DFT results

DFT (r2SCAN) gives Sc13Hf2 in P-1 a magnetization M of 0.0 μB/atom. r2SCAN+U predicts that CuCrSbO6 in P42nm has a magnetization M of 0.0 μB/atom.